Simulation summary

Compound & Space group & Theory & Remark & Heat of formation [eV atom⁻¹] \\
\hline
CrGaMoTe$_{4}$ & R3m & r²SCAN+rVV10 & - & -0.3 \\
ZnSb2Se & R3m & GAM & doubtful: it includes the strain energy of another functional's geometry & -0.1 \\
Ta2MoCo & P4/mmm & DFT-r2SCAN & - & -0.2 \\
AlFe$_{4}$ & I4/m & DFT-r2SCAN & - & -0.1 \\
Br$_{5}$Ge$_{4}$I$_{3}$ & Cm & r²SCAN+rVV10 & - & -0.7 \\
Fr2TcCl6 & Fm-3m & r²SCAN+rVV10 & - & -1.8 \\
ZnCd3Te4 & I-42m & AM05 & doubtful: it includes the strain energy of another functional's geometry & -0.4 \\
AgMoPt$_{2}$ & P4/mmm & DFT-r2SCAN & - & -0.2 \\